DFT results

| crystal | theory | remark | result |
|---|---|---|---|
| Ni(001) in contact with MgCO3(10−14) | r2SCAN+rVV10 with HSE06 band edges | - | electron barrier 2.60 eV |
| Ti(0001) in contact with polar orthorhombic hafnia-type ZrO2(210) | r2SCAN+rVV10 with HSE06 band edges | - | electron barrier 1.21 eV |
| R-3m LiPb(11-20) on P2/c GdTaO4(001), fit 3 | r2SCAN+rVV10 with HSE06 band edges | this method failed a lab check: a barrier's change between two metals on one substrate; 4f levels left out | electron barrier 0.875 eV; hole barrier 4.73 eV |
| film of Cmcm VB(001) on P4/nmm AgLaOS(102) | r2SCAN+rVV10 with HSE06 band edges | this method failed a lab check: a barrier's change between two metals on one substrate | electron barrier 0.32 eV; hole barrier 2.07 eV |
| Hf3Si2 on Si(001), with segregated Pt | r2SCAN with HSE06 band edges | this method failed its lab check | electron barrier 0.48 eV; hole barrier 0.64 eV |
| PtGa2/6H-SiC(000-1) | r2SCAN with HSE06 band edges | this method failed its lab check | electron barrier 1.06 eV; hole barrier 1.85 eV |
| Fm-3m Ag(111) on P21/c La2SiO5(100) | r2SCAN+rVV10 with HSE06 band edges | this method failed a lab check: a barrier's change between two metals on one substrate | electron barrier 2.91 eV; hole barrier 3.33 eV |
| V3Ge/SiGe(110) | r2SCAN with HSE06 band edges | - | electron barrier 0.60 eV; hole barrier 0.44 eV |
| Pt(111) in contact with Y2SiO5(−111) | r2SCAN+rVV10 with HSE06 band edges | - | electron barrier 3.90 eV |
| film of Fm-3m VH2(110) on Im-3 IrP3(110) | r2SCAN+rVV10 with HSE06 band edges | this method failed a lab check: a barrier's change between two metals on one substrate | electron barrier 0.971 eV; hole barrier -0.276 eV |
| a-Ga0.5La0.5O1.09N0.27/4H-SiC | r2SCAN with hybrid band edges | a learned potential made the glass; this method failed a lab check: barrier for electrons | electron barrier -0.02 eV |